First-principles data

r²SCAN gives SnZrTe3(10-17) surface in R-3, No. 148 a specific surface energy of 0.24 J/m2.